According to r2SCAN, Fe3Ni2 in P4/mmm has a total spin moment of 9.8 μB/formula unit.

According to r2SCAN+rVV10, HfNbO4 in Cmmm has a total magnetic moment of 0.00 μB per formula unit.

According to r2SCAN, Ca5Ge3O in I4/mcm has a net moment of 0.00 μB/formula unit.

According to r2SCAN, insizwaite (PtBi2) has a net magnetic moment of 0.00 μB per formula unit.

According to r2SCAN, Rh7B3 in P63mc has a total magnetic moment per formula unit of 0.00 μ_B.

According to AM05, Co2NiIn3 in P4/mmm (remark: another spin order may be lower) has a magnetic moment per formula unit of 1.17 μB.

According to r2SCAN, Na4Sc3CrSe8 in R-3m has a magnetic moment of 0.00 μB per formula unit.

According to r2SCAN+U, NiGe(BO3)2 in R-3 (remark: the magnetic order is undecided) has a net magnetic moment of 2.0 μB/formula unit.

At the r2SCAN level, W2Fe21P6 in Fm-3m shows a net magnetic moment of 37.68 μB/formula unit.

At the WC level, Fe3Co2Mn in P-3m1 shows a magnetic moment of 13.11 μB/formula unit.

At the LDA level, MoVP2F2 in P-6m2 shows a total magnetic moment of 0.00 μB per formula unit.

According to PBEsol, TiReCo4 in F-43m (remark: another spin order may be lower) has a magnetic moment of 1.99 μB/formula unit.